formula; symmetry; method; result
Sc5NiPt4; P4/mmm; r2SCAN; "average Bader charge of Sc 1.64 e; average Bader charge of Ni -1.41 e; average Bader charge of Pt -1.70 e"
monoclinic Na3TlCe2Se6; #12; r2SCAN+rVV10; "average Bader charge of Na 0.86 e; average Bader charge of Tl 0.75 e; average Bader charge of Ce 1.84 e; average Bader charge of Se -1.17 e"